Calculated properties

DFT (PBEsol) predicts that ordered Ti₀.₅Zr₀.₅Ni (Fm-3m, no. 225) has a density of 7.321 g/cm³, a mean distance to the nearest neighbour of 2.663 Å, a lattice constant a of 6.151 Å and a mean distance from the Zr site to its 8 nearest neighbours of 2.663 Å. GFN1-xTB (tight binding) predicts that a neutral carbon-site vacancy (V_C) in CSi₅ (P-6m2, no. 187) (36-atom host supercell) (remark: doubtful: a label or description may not fit the structure that was computed) has a density of states within about 0.4 eV of the Fermi level of 0.230 states/eV per atom. DFT (PBE) gives BaTeO3 (R3m) a hole mass in the heaviest direction of 0.30 mₑ, a density-of-states mass of the holes of 0.25 mₑ, a holes' distance to the next band at their edge of 2.16 eV and a holes' least distance to the next band, among the states near their edge of 2.07 eV. r²SCAN+U+rVV10 predicts that vanadium(IV) fluoride (VF₄) (Fdd2, no. 43) has a largest atomic moment of 0.76 μB, a magnetisation of 0.00 T and a lead of parallel spins over the best other order of -3 meV per magnetic atom. DFT (PBEsol) predicts that magnesium germanium nitride (MgGeN₂) (R-3m, no. 166) (remark: without LO-TO splitting) has a highest zone-center phonon frequency of 670 cm⁻¹. r²SCAN+U+rVV10 predicts that manganese dichloride (MnCl₂) (Pbcn, no. 60) has a mean altermagnetic splitting of 0.050 eV and a lead of the best altermagnetic order over the best other of 9.5 meV per magnetic atom. DFT (PBEsol) predicts that Ca₂PI (R-3m, no. 166) (biaxially strained by -0.8% in the (11-20) plane) (remark: without LO-TO splitting) has a highest zone-center phonon frequency of 261 cm⁻¹. DFT (PBEsol) predicts that the AuSn₃(110) surface (P4/mmm, no. 123) (4.2 Å thin film) has a surface energy of 0.58 J/m². DFT (r2SCAN) gives Sc₂FeZn (P4/mmm, no. 123) a largest atomic moment of 2.50 μB, a magnetisation of 0.20 T, a size of the spin polarisation at Fermi level of 25 % and a lead of parallel spins over the best other order of 15 meV per magnetic atom. PET-OMAD-S (machine-learned potential) predicts that Y₃TlZn₂ (P-3m1, no. 164) has a formation energy of -0.40 eV per atom. r²SCAN with spin-orbit coupling gives Cs₂PbSe₂ (Pm, no. 6) a share of the conduction edge's spins on one axis in r2SCAN of 85 %, a spin splitting at the conduction edge in r2SCAN of 76 meV, a share of the valence edge's spins on one axis in r2SCAN of 93 %, a spin splitting at the valence edge in r2SCAN of 11 meV and a Rashba coefficient of the conduction edge in r2SCAN of 1.08 eV Å. r²SCAN+rVV10 gives Li3BiTe3 (R-3) a formation energy of -0.78 eV per atom. r²SCAN+rVV10 gives CsRbPt (F-43m, no. 216) a net magnetic moment of 0.00 μB per atom. hybrid DFT (HSE06) gives LaPaO₄ (I4₁/amd, no. 141) a calculated least direct gap of 4.58 eV. the Bethe-Salpeter equation (on r²SCAN's bands) predicts that lithium niobite (LiNbO₂) has a binding energy of the lowest singlet exciton by the Bethe-Salpeter equation of 0.181 eV, a height of the first bright exciton above the lowest singlet of 0.000 meV, a separation of the lowest singlet from the first that isn't dark of 0.000 meV, a total oscillator strength of the first bright exciton of 1.98 per nm³, a best-polarised oscillator strength of the first bright exciton of 3.0 per nm³ and a height of the lowest singlet exciton above the lowest triplet of 56.3 meV. r²SCAN+rVV10 predicts that europium(II) orthophosphate (Eu₃(PO₄)₂) (R-3m, no. 166) has a density of 6.58 g/cm³ and a cohesive energy of 6.01 eV/atom. r²SCAN+rVV10, averaged at 300 K predicts that CdZnP₂S₆ (C2, no. 5) has a mean hole mass of 1.023 mₑ. r²SCAN+U+rVV10 predicts that RbTiCl₃ (Pm-3m, no. 221) has a density of 3.06 g/cm³ and an energy above competing phases of -34 meV/atom. Boltzmann equation in r²SCAN gives LiHgGaF₆ (P-31c, no. 163) (temperature: 300) a mean lattice thermal conductivity at 300 K by the Boltzmann equation in r2SCAN of 2.54 W/(m K). DFT (r2SCAN) predicts that Ni2Ir7C (P-3m1) has a density of 19.26 g/cm³, a cohesive energy of 6.54 eV/atom and a states at Fermi level of 0.877 per eV per atom. DFT (PBEsol) predicts that IrRhPt₂ (P3m1, no. 156) has an elastic constant C13 of 211.2 GPa, an elastic constant C33 of 473.7 GPa, an elastic constant C44 of 74.14 GPa, a Drude plasma energy (mean over directions) of 6.702 eV, a Drude plasma energy (in the basal plane) of 7.342 eV and a Drude plasma energy (along c) of 5.191 eV. HSE06+D3 predicts that CsKMg(CO₃)₂ (R-3m, no. 166) has a net magnetic moment of 0.00 μB per atom. PBE+D3(BJ) gives ScAgP₂S₆ (P-31c, no. 163) a hole mass (harmonic mean over directions) of 1.613 m_e. DFT (PBEsol) gives TlYTe2 (R-3m) (on the lattice of TlSbTe2) (remark: doubtful: the gap is so narrow that the bands may be crossed or inverted) a calculated band gap of 0.11 eV.